DFT results

[r2SCAN+SOC] Na4TiO4 [P-1], electrons: maximum PF/τ at 300 K = 3.3 ×10¹⁰ W/(m K² s), maximum PF/τ at 600 K = 9.3 ×10¹⁰ W/(m K² s), maximum PF/τ at 900 K = 17 ×10¹⁰ W/(m K² s)
[r2SCAN+SOC] SrCd2P2 [P-3m1], electrons in the conduction band: maximum PF/τ at 300 K = 12 ×10¹⁰ W/(m K² s), maximum PF/τ at 600 K = 39 ×10¹⁰ W/(m K² s), maximum PF/τ at 900 K = 72 ×10¹⁰ W/(m K² s)
[HSE06+SOC] CdSeO4 [Pmn21], p-type transport: maximum PF/τ at 300 K = 34 ×10¹⁰ W/(m K² s), maximum PF/τ at 600 K = 46 ×10¹⁰ W/(m K² s), maximum PF/τ at 900 K = 48 ×10¹⁰ W/(m K² s)
[HSE06+SOC] MgS2O7 [P-1], electrons in the conduction band: maximum PF/τ at 300 K = 3.2 ×10¹⁰ W/(m K² s), maximum PF/τ at 600 K = 8.9 ×10¹⁰ W/(m K² s), maximum PF/τ at 900 K = 16 ×10¹⁰ W/(m K² s)